TlErP2Se6 (P2_1) / r2SCAN+rVV10 / specific heat capacity at constant volume c_V (T = 298 K) 0.253 J/(g K)
Ti4Co3Cu (Pmmm) / r2SCAN + spin-orbit coupling / magnetization due to electron spin 0.18 T
wolframite-type scandium tantalate (P2/c) / r²SCAN / elastic stiffness C44 76.2 GPa / elastic stiffness C55 103 GPa / elastic stiffness C66 80.2 GPa / elastic stiffness C15 4.2 GPa / elastic stiffness C25 -19.8 GPa / elastic stiffness C35 21.2 GPa
SnPb5SeTe5 (Cm) / PET-OMAD-S (machine-learned potential) / lowest zone-center optical phonon frequency (negative if imaginary) 29.55 cm⁻¹
interface between Mg3Al and a-SiO2 / r2SCAN with HSE06 band edges (remark: a learned potential made the glass; doubtful) / hole barrier height 5.84 eV
β-gallium(III) oxide (C2/m), complex of a carbon dopant on an oxygen site and a carbon dopant on an oxygen site / r²SCAN / (+/2+) level relative to the valence band maximum 1.92 eV / (-/+) level relative to the valence band maximum 2.07 eV / (2-/-) level relative to the valence band maximum 2.69 eV
Zr2N2Se (P63/mmc), +1% biaxial strain in the (0001) plane / AM05 / calculated band-gap energy 0.31 eV
TiVO4 (010) (Pmc2_1), 8.7 Å thick layer / HSE / average distance from each atom to its closest neighbor 1.721 Å / geometric slab thickness excluding atomic radii 8.373 Å / minimum nearest-neighbour distance 1.604 Å
Ca2AlSbO6 (10-1) (P2_1/c), 2 O termination above O, from the bulk band edges / HSE / conduction band minimum below the vacuum level 2.47 eV
Ac3Si2S8I (C2/c), missing iodine atom / HSE / (-/+) level relative to the valence band maximum 3.06 eV / (-/+) level's depth below the conduction band minimum 0.94 eV
KMnPuBr6 (P-31c) / r2SCAN+U+rVV10 / E_above_hull 44 meV per atom / density ρ 4.41 g/cm³ / spin-orbit-corrected formation energy per atom -1.685 eV/atom
C13H8Co2MoO7 (P-1) / HSE / calculated band-gap energy 2.38 eV
RaPuF6 (R-3m) / r²SCAN / net magnetic moment μ 0.50 μB per atom
β-VO(PO4) (Pnma) / r²SCAN / static dielectric constant ε_0 10.9
KSe (dipotassium diselenide) (P6_3/mmc), constrained to the KTe lattice / optPBE-vdW / lowest zone-center optical phonon frequency (negative if imaginary) 24.25 cm⁻¹
K7NbAs4 (Pmn2_1) / r2SCAN+rVV10 / K/μ 2.90 / longitudinal speed of sound 3.13 km/s / sound velocity v_T (shear mode) 1.52 km/s / average sound velocity 1.71 km/s / Θ_D 161 K / lower limit of lattice thermal conductivity 0.34 W/m·K